## NiRh3Ga2 (P4/mmm)
r2SCAN meta-GGA results
unit cell volume: 79.02 Å³
number of atoms in the cell: 6

## SrRhZn3 (P4/nmm)
r2SCAN meta-GGA results
volume of the unit cell (Z = 2): 205.9 Å³